Calculated properties

Formula  Symmetry  Functional  Result
InGa5P3As3  P3m1  optB88-vdW  volume of the conventional unit cell 284.8 Å³; number of atoms in the cell 12; volume per atom 23.73 Å³
LiBaCuSnS4  I-4  r²SCAN+rVV10  volume of the conventional unit cell 369.1 Å³; number of formula units Z 2
Fr4Au4Se3S  Imm2  GGA-PBEsol  volume of the conventional unit cell 868.5 Å³; number of formula units Z 2; volume per atom 36.19 Å³
TaReS3Te  P3m1  r²SCAN+rVV10  volume of the conventional unit cell (6 atoms) 119.3 Å³